triclinic Ba2MgFe2B2P4O18 [P1] was studied in r2SCAN+U, where its elastic stiffness C11 equals 126 GPa, its elastic stiffness C12 equals 70.4 GPa, its elastic stiffness C13 equals 70.2 GPa, its elastic stiffness C22 equals 182 GPa, its elastic stiffness C23 equals 70.8 GPa and its elastic stiffness C33 equals 152 GPa. Within r2SCAN, harmonic, orthorhombic La2NiP [Cmcm] is found to have a frequency of the lowest-lying optic mode at the Brillouin-zone centre (r²SCAN, imaginary taken as negative) of 40 cm-1, a highest Γ-point phonon frequency without LO-TO splitting (r2SCAN) of 252 cm-1, a softest cell-doubling zone-boundary phonon in r2SCAN (imaginary frequencies given as negative) of 20 cm-1, a frequency of the most unstable phonon mode from r2SCAN (negative, or 0 if all modes are stable) of 0 cm-1, a maximum phonon frequency (r2SCAN) of 281 cm-1 and a centre of gravity of the r²SCAN vibrational density of states of 134 cm-1. Within r²SCAN, orthorhombic Ti8IrSn2 [Immm] is found to have a Ti 3d PDOS at EF (states/eV/Ti atom) of 0.99, an Ir 5d PDOS at EF (states/eV/Ir atom) of 0.20, a Sn 5s PDOS at EF (states/eV/Sn atom) of 0.016 and a Sn 5p PDOS at EF (states/eV/Sn atom) of 0.12. Within r2SCAN+U+rVV10 shifted to the HSE06 gap, triclinic FePoBr6 [P-1] is found to have an optical absorption edge at 1 μm⁻¹ (direct transitions only) of 2.97 eV, a calculated E_onset − Eg of 0.21 eV, an optical absorption edge at 10 μm⁻¹ (direct transitions only) of 3.23 eV, an absorption coefficient at 589 nm from direct transitions of 0.00 per μm and a photovoltaic efficiency limit of a 0.5 μm film from direct optical transitions of 4.6 %.